Calculations on Sc2In3Ga2N7 [I4mm] with DFT (r2SCAN) yield a volume of the conventional unit cell (Z = 2) of 322.7 Å³. With DFT-PBEsol, we obtain for GeSiN<sub>2</sub>O [P2<sub>1</sub>, No. 4] a unit cell volume (Z = 2) of 129.0 Å³ and a volume per atom of 12.90 Å³. With rSCAN, we obtain for Cu6SeS5 [Cm] a cell volume V (24 atoms) of 412.3 Å³ and a volume per atom of 17.18 Å³. With r²SCANh, we obtain for KHI<sub>2</sub> [Immm, No. 71] a cell volume V of 316.3 Å³ and a number of formula units Z of 2. Calculations on AlB<sub>2</sub> [P6/mmm, No. 191] with DFT (r2SCAN) yield a unit cell volume of 25.29 Å³, a number of atoms in the cell of 3 and a volume per atom of 8.430 Å³. Calculations on LiAgC<sub>2</sub> [P-6m2, No. 187] with DFT (LDA) yield a conventional cell volume of 60.43 Å³, a number of atoms in the cell of 4 and a volume per atom of 15.11 Å³. With DFT-PBEsol, we obtain for Y<sub>2</sub>Ni<sub>3</sub>RhB<sub>4</sub>C<sub>2</sub> [C222, No. 21] a cell volume V (Z = 2) of 262.1 Å³. With r²SCAN+D3(BJ), we obtain for HfZr<sub>2</sub>Se<sub>3</sub>TeS<sub>2</sub> [Cm, No. 8] a cell volume V of 460.3 Å³ and a number of atoms in the cell of 18. With DFT (r2SCAN), we obtain for chalcopyrite ZnSiAs<sub>2</sub> a cell volume V of 343.2 Å³, a number of atoms in the cell of 16 and a volume per atom of 21.45 Å³. With DFT (r2SCAN), we obtain for Sr<sub>3</sub>PtZn<sub>2</sub> [Pnma, No. 62] a conventional cell volume (Z = 4) of 733.9 Å³. With MACE-MPA-0 (machine-learned potential), we obtain for GaB<sub>2</sub>P<sub>3</sub> [P3m1, No. 156] a cell volume of 170.7 Å³, a number of formula units Z of 2 and a volume per atom of 14.22 Å³. With r²SCAN+U, we obtain for Li<sub>2</sub>Mg<sub>3</sub>HfW<sub>2</sub>O<sub>12</sub> [R3, No. 146] a cell volume (hexagonal axes) of 636.0 Å³, a number of atoms in the cell of 60 and a volume per atom of 10.60 Å³. Calculations on tetragonal cerium cobalt silicide (CeCo9Si4) [I4/mcm, tetragonal] with DFT (r2SCAN) yield a cell volume V of 684.3 Å³ and a number of atoms in the cell of 56. With DFT (r2SCAN), we obtain for Ca<sub>2</sub>Ir<sub>4</sub>InGe<sub>3</sub> [P-4m2, No. 115] a unit cell volume of 186.8 Å³, a number of formula units Z of 1 and a volume per atom of 18.68 Å³. Calculations on HfInSe<sub>2</sub> [R3m, No. 160] with SevenNet-l3i5 (machine-learned potential) yield a cell volume (hexagonal axes) of 302.5 Å³ and a number of atoms in the cell of 12. Calculations on Mo<sub>2</sub>W<sub>2</sub>S<sub>7</sub>Te [P3m1, No. 156] with r²SCAN+D3(BJ) yield a cell volume of 224.8 Å³, a number of formula units Z of 1 and a volume per atom of 18.74 Å³. With PET-OMat-S (machine-learned potential), we obtain for Cs<sub>3</sub>NbAl<sub>2</sub>Ge<sub>3</sub> [P-62m, No. 189] a unit cell volume of 316.1 Å³, a number of atoms in the cell of 9 and a volume per atom of 35.12 Å³. Calculations on cubic HfV<sub>2</sub>O<sub>7</sub> [Pa-3, No. 205] with PET-OMAD-S+D3(BJ) (machine-learned potential) yield a unit cell volume of 685.8 Å³ and a number of formula units Z of 4. With MACE-MPA-0 (machine-learned potential), we obtain for Sn<sub>2</sub>Si<sub>3</sub>O<sub>10</sub> [C2, No. 5] a cell volume V of 795.5 Å³, a number of formula units Z of 2 and a volume per atom of 26.52 Å³. Calculations on InPbSb [R3m, No. 160] with PET-OMAD-S (machine-learned potential) yield a volume of the conventional unit cell (hexagonal axes) of 549.2 Å³ and a number of formula units Z of 6. With DFT-PBEsol, we obtain for NaTl-type LiZn a unit cell volume (16 atoms) of 220.3 Å³. With hybrid DFT (HSE06), we obtain for Nb<sub>3</sub>Ag<sub>2</sub> [Fmmm, No. 69] a unit cell volume of 352.9 Å³ and a number of atoms in the cell of 20. Calculations on Y<sub>2</sub>AlGe<sub>2</sub> [P4/mbm, No. 127] with DFT (r2SCAN) yield a conventional cell volume of 210.8 Å³ and a number of atoms in the cell of 10. Calculations on Cs2NaBiCl6 [Fm-3m] with DFT-PBEsol yield a unit-cell volume of 1260 Å³, a number of formula units Z of 4 and a volume per atom of 31.49 Å³. With rigid-ion Morse (force field), we obtain for GeSiO<sub>4</sub> [Pmn2<sub>1</sub>, No. 31] a unit cell volume of 106.4 Å³ and a number of formula units Z of 2. Calculations on NbTi<sub>3</sub>Si<sub>4</sub> [Pm, No. 6] with DFT (r2SCAN) yield a volume of the unit cell (8 atoms) of 119.0 Å³. With DFT-PBEsol, we obtain for Pb<sub>7</sub>STe<sub>6</sub> [R-3m, No. 166] a unit cell volume (hexagonal axes) of 1352 Å³ and a number of atoms in the cell of 42. With PET-MAD-S 1.6 (machine-learned potential), we obtain for In<sub>5</sub>NP<sub>4</sub> [Imm2, No. 44] a unit cell volume of 466.2 Å³ and a number of formula units Z of 2. Calculations on S<sub>6</sub>O<sub>17</sub> [P1, No. 1] with DFT (r2SCAN) yield a unit cell volume (46 atoms) of 665.2 Å³ and a volume per atom of 14.46 Å³. Calculations on Mg4SeTe3 [R3m] with HISS yield a unit cell volume (hexagonal axes) of 758.6 Å³ and a number of formula units Z of 3. Calculations on monoclinic manganese tungsten bromide (Mn2WBr7) [C2/m, monoclinic] with r²SCAN+U+rVV10 yield a unit cell volume (40 atoms) of 1190 Å³ and a volume per atom of 29.74 Å³. Calculations on RbLiZnS2 [I-4m2] with HSEsol yield a conventional cell volume of 210.2 Å³, a number of formula units Z of 2 and a volume per atom of 21.02 Å³.